First-principles data

Formula  Symmetry  Theory  Static refractive index n(0)  High-frequency dielectric constant  Index of refraction n for 589 nm light  Birefringence in the long-wavelength limit  589 nm birefringence  Reciprocal dispersive power
triclinic Rb2SbO(OH)5  No. 2  r²SCAN shifted to the HSE06 gap  1.63  2.65  1.64  0.037  0.038  56